First-principles data

Y2MgAu (P4/mmm)
functional: DFT-r2SCAN
cell volume: 100.2 Å³
number of formula units Z: 1
volume per atom: 25.05 Å³

MnFe3B (Pm-3m, No. 221)
functional: DFT-r2SCAN
unit cell volume (Z = 1): 59.90 Å³

ScVO4 (Cmcm, No. 63)
functional: DFT-PBEsol
cell volume (Z = 4): 309.6 Å³

ZnCdSe2 (P-4m2)
functional: DFT-PBE
unit cell volume (4 atoms): 105.7 Å³
volume per atom: 26.43 Å³

Li2SrSiO4 (I-42m, No. 121)
functional: DFT-HSE06
unit cell volume (16 atoms): 178.0 Å³

PdCu3 (Pmmm, No. 47)
functional: PET-OMat-S (machine-learned potential)
volume of the conventional unit cell (4 atoms): 51.03 Å³

Ti4Rh3 (R-3, No. 148)
functional: DFT-r2SCAN
volume of the unit cell (hexagonal axes): 622.4 Å³
number of atoms in the cell: 42
volume per atom: 14.82 Å³

B1 TiC
functional: DFT (LDA)
unit cell volume (8 atoms): 77.14 Å³

Nb3W2 (C2/m)
functional: PET-OMat-S (machine-learned potential)
unit cell volume: 346.4 Å³
number of formula units Z: 4
volume per atom: 17.32 Å³

Zr6MnIr5 (Cmmm, No. 65)
functional: DFT-r2SCAN
cell volume V: 427.7 Å³
number of atoms in the cell: 24

Sr4Sn4As3P (Cm)
functional: MACE-MPA-0 (machine-learned potential)
unit cell volume: 686.2 Å³
number of atoms in the cell: 24

SrRh6SbAs3 (P-6m2, No. 187)
functional: DFT-r2SCAN
unit cell volume (11 atoms): 182.2 Å³
volume per atom: 16.56 Å³

Ni2VTeSe2 (P21/m)
functional: r2SCAN+rVV10
unit-cell volume (Z = 2): 234.1 Å³

CaAl2Si2-type BaMg2As2
functional: DFT-r2SCAN
conventional cell volume: 135.2 Å³
number of atoms in the cell: 5

MoFeGe (Pnma)
functional: DFT-r2SCAN
unit cell volume: 168.1 Å³
number of formula units Z: 4
volume per atom: 14.01 Å³

Na3WO4Cl (P4/nmm, No. 129)
functional: DFT (LDA)
cell volume (Z = 2): 279.0 Å³